| compound | symmetry | system | functional | remark | result |
|---|---|---|---|---|---|
| monoclinic Mn1 O8 P2 Zn2 | P2_1/c, No. 14 | - | r2SCAN+U | - | elastic stiffness constant C11 164 GPa; elastic stiffness constant C12 78.8 GPa; elastic stiffness constant C13 59.9 GPa; elastic stiffness constant C22 124 GPa; elastic stiffness constant C23 60.3 GPa; elastic stiffness constant C33 81.6 GPa |
| trigonal Ir1 K1 S2 | P-3m1, No. 164 | - | PET-OMat-S (machine-learned potential) | - | average volume per atom 21 Å3/atom |
| tetragonal Ti5 Zn3 | P4/mmm, No. 123 | - | r2SCAN meta-GGA | - | d ln μ/d ln V of the magnetic moment μ 2.26; bulk modulus −V(∂P/∂V) 120 GPa |
| Ge7STe6 | R-3m | - | DFT (PBEsol) | without LO-TO splitting | highest phonon wavenumber at q = 0 (without LO–TO splitting) 204 cm⁻¹ |
| Te2O3F2 | P-1 | F vacancy, site 2i at 0.39 0.8 0.52, in the growth that favours it most | r2SCAN+rVV10 with HSE06 band edges | further charges may be stable | energy of formation for net charge +1 with the electron chemical potential at the VBM -1.60 eV; energy of formation for net charge 0 with the electron chemical potential at the VBM 1.37 eV; energy of formation for net charge -1 with the electron chemical potential at the VBM 4.11 eV |
| tetragonal In3 Mo1 Zr4 | P4/mmm, No. 123 | - | r2SCAN meta-GGA | - | elastic stiffness constant C11 149 GPa; elastic stiffness constant C12 91.1 GPa; elastic stiffness constant C13 92.1 GPa; elastic stiffness constant C33 114 GPa; elastic stiffness constant C44 59.3 GPa; elastic stiffness constant C66 29.1 GPa |
| cubic Rb3 Sb1 Se4 | I-43m, No. 217 | - | BEEF-vdW | - | lowest optical phonon frequency at Γ (imaginary shown as negative) 39.05 cm⁻¹ |
| rhombohedral As3 Co1 Mo2 | R-3c, No. 167 | - | r2SCAN+rVV10 | - | magnetic moment per atom 0.0 μB/atom |
| tetragonal H7 Mg2 Sm1 | P4_12_12, No. 92 | (101) surface, outermost layer a half layer of H, subsurface MgH2 (out of Mg2H3), Mg2H2 (out of Mg2H3) and Mg, from the bulk band edges | HSE06 hybrid DFT | 4f levels left out | surface EA 1.9 eV |
| monoclinic N1 Pt2 Sr6 | P2_1/c, No. 14 | - | r2SCAN meta-GGA | - | ρλ product along the least favorable axis 54.3 ×10⁻¹⁶ Ω m² |
| monoclinic Ca1 Cl5 Pd1 | C2/c, No. 15 | - | HSE06 hybrid DFT | - | theoretical band gap Eg 0.0 eV |
| Zr3NbZn4 | P4/mmm | - | r2SCAN meta-GGA | - | Fermi-level DOS projected onto Zr 4d orbitals (per eV per Zr atom) 0.44; Fermi-level DOS projected onto Nb 4d orbitals (per eV per Nb atom) 0.73; Fermi-level DOS projected onto Zn 3d orbitals (per eV per Zn atom) 0.006 |
| orthorhombic perovskite praseodymium indate | - | - | r2SCAN shifted to the HSE06 gap | - | long-wavelength refractive index 2.04; clamped-ion dielectric permittivity ε(∞) 4.15; real refractive index (589 nm) 2.08; birefringence Δn at long wavelengths 0.046; Δn(589 nm) 0.049; Abbe number 35 |
| CaMnF4 | I41/a | - | r2SCAN meta-GGA | - | maximum local moment m_max 4.18 μ_B; magnetisation μ0M 0.00 T; ferromagnetic stabilization energy relative to the lowest competing magnetic order -3 meV per magnetic atom |
| monoclinic Dy2 Li3 S6 Sm1 | C2/m, No. 12 | - | r2SCAN shifted to the HSE06 gap | - | refractive index n for 589 nm light polarised normal to (001) 2.37; n (E ∥ a, λ = 589 nm) 2.49; RI at 589 nm (along b) 2.49 |
| cinnabar (mercury(II) sulfide) | P3_221, No. 154 | nickel on the mercury site (NiHg) | r2SCAN+rVV10 with HSE06 band edges | - | no-phonon line energy for hole trapping by the defect in charge state -1 1.69 eV; relaxation energy E_rel (hole capture, initial charge -1) 0.35 eV; average vibrational quantum for hole capture by a center of charge -1 20 meV; lower bound on the electron–phonon coupling strength (Huang–Rhys S) for hole capture at defect charge -1 17.3; classical barrier ΔEb for non-radiative hole capture in the -1 charge state 1.29 eV; emission maximum assuming radiative hole capture by a center of charge -1 1.34 eV |
| tetragonal Na1 Sr2 | I4/mmm, No. 139 | - | r2SCAN meta-GGA | - | electric field gradient Vzz at Na -0.12 ×10²¹ V/m²; EFG asymmetry (Na) 0.00; magnitude of CQ(Na) 0.296 MHz; max. NQR freq. (Na) 0.148 MHz; electric field gradient Vzz at Sr -0.13 ×10²¹ V/m²; EFG asymmetry (Sr) 0.00 |
| amorphous Ti51Nb35Ta14 oxide | - | - | r2SCAN+rVV10 | a learned potential made the glass | harmonic specific heat at 100 K 0.195 J/(g K); harmonic specific heat at 150 K 0.303 J/(g K); harmonic specific heat at 200 K 0.389 J/(g K); harmonic specific heat at 250 K 0.454 J/(g K); harmonic specific heat at 300 K 0.502 J/(g K); harmonic specific heat at 400 K 0.565 J/(g K) |
| CrNiSi | Pnma | spins 90° spiral | DFT (PBEsol) | - | maximum local spin moment 1.226 μ_B; energy relative to the ferromagnetically initialized state 50.68 meV per Cr atom |
| HgInSI | P3m1 | - | r2SCAN+rVV10 | - | theoretical minimum direct band gap with spin-orbit coupling 0.84 eV |
| WO3 | P21/c | +1.2% shear strain between [001] and [010] | DFT (PBEsol) | - | lowest optical phonon frequency at Γ (imaginary shown as negative) 40.93 cm⁻¹ |
| tetragonal Hf1 Mg1 N2 | I4_1/amd, No. 141 | oxygen on the nitrogen site (ON) | r2SCAN with HSE06 band edges | further charges may be stable | E(+/0) - E_VBM 1.78 eV; E_CBM - E(+/0) 0.00 eV |
| orthorhombic Ge6 Ho2 Ni1 | Amm2, No. 38 | - | r2SCAN meta-GGA | - | elastic stiffness constant C11 162 GPa; elastic stiffness constant C12 49.8 GPa; elastic stiffness constant C13 47.6 GPa; elastic stiffness constant C22 178 GPa; elastic stiffness constant C23 52.8 GPa; elastic stiffness constant C33 202 GPa |
| tetragonal Fe2 Ni3 Pt1 | P4/mmm, No. 123 | - | rev-vdW-DF2 | doubtful: it includes the strain energy of another functional's geometry | ΔEf 0.0 eV atom⁻¹ |
| hexagonal Ir2 La3 Ni1 Zn3 | P-62m, No. 189 | (11-20) surface, outermost layer a half layer of Zn, subsurface 2 La | r2SCAN meta-GGA | - | workfunction 2.5 eV |
| C10H18AgN3O6 | P-1 | - | r2SCAN+rVV10 | - | electric field gradient Vzz at Ag -19.6 ×10²¹ V/m²; EFG asymmetry (Ag) 0.54 |
| tetragonal In1 Sc6 Zn1 | P4/mmm, No. 123 | cadmium on the zinc site (CdZn), 1 out of 4 | r2SCAN+SOC | - | DOS within ~0.4 eV of EF 1.336 states/eV per atom |
| Rb2Sb2Se3S | P1 | - | r2SCAN+rVV10 | - | energy above the ground-state hull 21 meV atom⁻¹; cohesive energy Ec 3.12 eV atom⁻¹; crystal density 4.13 g cm⁻³; ΔHf (incl. SOC) -0.807 eV atom⁻¹ |
| rhombohedral At1 Cl4 K5 | R-3m, No. 166 | - | r2SCAN+rVV10 | - | valence-band separation Ev1 − Ev2 0.00 eV |
| orthorhombic Hg1 Rb1 Te1 | Imm2, No. 44 | - | r2SCAN+rVV10 | - | optical dielectric constant (real part, 633 nm) 6.1; absorptive part ε2 of the complex permittivity for 633 nm light 5.5 |
| cubic Ag12 Bi1 In3 | Im-3m, No. 229 | - | TM | - | DOS within ~0.4 eV of EF 0.311 states/eV per atom |
| Y5Ni2As | Fmmm | neutral As vacancy, 32-atom cell | r2SCAN meta-GGA | - | DOS within ~0.4 eV of EF 0.843 states/eV per atom |